First-principles data

crystal  symmetry  theory  remark  result
hexagonal CsTi3InBi4  P6/mmm, #191  r2SCAN+rVV10  -  cell volume V (9 atoms) 274.6 Å³
orthorhombic SnGe  Imm2, #44  SevenNet-0 (machine-learned potential)  -  cell volume V 360.9 Å³; number of formula units Z 6
tetragonal Au2ZnGeS4  I-42m, #121  DFT-LDA  -  unit-cell volume 324.2 Å³; number of atoms in the cell 16
orthorhombic LaNi4Pd  Cmmm, #65  r2SCAN meta-GGA  -  unit-cell volume (Z = 2) 178.7 Å³
orthorhombic Sc2Co2Al  Immm, #71  OFR2  -  unit-cell volume (10 atoms) 154.6 Å³
Ba3Zn3N4  C2  r2SCAN meta-GGA  -  volume of the conventional unit cell 444.4 Å³; number of atoms in the cell 20; volume per atom 22.22 Å³
B3 zinc(II) oxide  -  PBE+D3  -  unit cell volume 98.05 Å³; number of atoms in the cell 8
Be2Cd3SSe4  Imm2  PET-MAD-S 1.6+D3(BJ) (machine-learned potential)  -  unit cell volume (Z = 2) 449.8 Å³
SnV4O12  P2/c  HSE06 hybrid DFT  -  cell volume V 475.3 Å³; number of formula units Z 2
orthorhombic SrAl2Se2S2  Cccm, #66  r2SCAN+rVV10  -  cell volume (28 atoms) 698.3 Å³
orthorhombic TaPd2  Cmcm, #63  DFT-LDA  -  volume of the unit cell 182.6 Å³; number of formula units Z 4
tetragonal Zr2GeSnO8  I-4, #82  r2SCAN meta-GGA  -  cell volume V 263.9 Å³; number of atoms in the cell 24
cubic Mo3Cd  Pm-3n, #223  HISS  -  unit cell volume (Z = 2) 127.5 Å³
rhombohedral B2Al3N3P2  R3m, #160  PET-OMAD-S (machine-learned potential)  -  cell volume V (hexagonal axes) 334.7 Å³; number of atoms in the cell 30
tetragonal Ti4CN3  I4/mmm, #139  r2SCAN-L  -  cell volume 154.4 Å³; number of formula units Z 2
Sc3MnIn2  P4/mmm  r2SCAN meta-GGA  doubtful  unit cell volume (6 atoms) 127.8 Å³; volume per atom 21.30 Å³
hexagonal Cs2KCd3P3  P-62m, #189  r2SCANh  -  conventional cell volume (Z = 1) 282.3 Å³; volume per atom 31.37 Å³
tetragonal DyCu2Si2  I4/mmm, #139  DFT-LDA  -  unit-cell volume (Z = 2) 147.5 Å³; volume per atom 14.75 Å³
orthorhombic Hf2Zr3Rh3  Immm, #71  DFT (PBEsol)  -  volume of the unit cell (16 atoms) 290.0 Å³
Mn3Co3Si2  Im-3m  DFT (PBE)  -  unit-cell volume 360.0 Å³; number of formula units Z 4; volume per atom 11.25 Å³
Mg2Ge  P4/nmm  DFT (PBEsol)  -  cell volume (6 atoms) 121.3 Å³
trigonal Sn3C9Si4  P3m1, #156  PET-OMat-S (machine-learned potential)  -  volume of the conventional unit cell (16 atoms) 192.1 Å³
Eu2TiTaO6  P4/mmm  r2SCAN meta-GGA  -  volume of the conventional unit cell 125.1 Å³; number of atoms in the cell 10
tetragonal Hf2Ru  P4/mmm, #123  HSE06 hybrid DFT  -  cell volume V 112.3 Å³; number of atoms in the cell 6; volume per atom 18.72 Å³
tetragonal Mg4ScZn5  P4/mmm, #123  MACE-MPA-0 (machine-learned potential)  -  conventional cell volume (10 atoms) 179.4 Å³; volume per atom 17.94 Å³
Nb3WNi4Ge4  Pm  HSE06 hybrid DFT  -  volume of the conventional unit cell 165.9 Å³; number of atoms in the cell 12
rhombohedral ErCuH  R-3m, #166  r2SCAN meta-GGA  -  conventional cell volume (hexagonal axes) 263.7 Å³; number of formula units Z 6; volume per atom 14.65 Å³
monoclinic LaY3S6  P21/m, #11  r2SCAN meta-GGA  -  unit cell volume (20 atoms) 482.6 Å³; volume per atom 24.13 Å³
monoclinic Pd5Ge  C2/m, #12  DFT (PBEsol)  -  unit-cell volume (Z = 2) 174.8 Å³; volume per atom 14.57 Å³
GeSb2Te4  R-3m  DFT (PBEsol)  -  conventional cell volume (hexagonal axes, 21 atoms) 606.1 Å³; volume per atom 28.86 Å³
Sc2PbSb  R-3m  r2SCAN+rVV10  -  volume of the conventional unit cell (hexagonal axes, 12 atoms) 307.6 Å³
monoclinic Cd2Hg3STe4  Cm, #8  DFT (PBEsol)  -  volume of the unit cell (20 atoms) 649.3 Å³